Simulation summary

| crystal | space group | case | functional | linear specific heat coefficient γ [mJ/(mol K²)] |
|---|---|---|---|---|
| YNi4Cu | F-43m | - | PBEsol+DMFT | 34.458 |
| NbWS4 | R3m | - | PBEsol+DMFT | 6.648 |
| AuPdSn | P4/nmm | on the lattice of AuInSn | PBEsol+DMFT | 3.852 |
| CoPtNi2Al2 | P4mm | (110) surface, 4.0 Å film | PBEsol+DMFT | 27.564 |